Computed values

compound  space group  theory  ⟨ε_2^inter⟩ (800–2500 nm)
SrPdGeSi2  I4mm  r2SCAN meta-GGA  37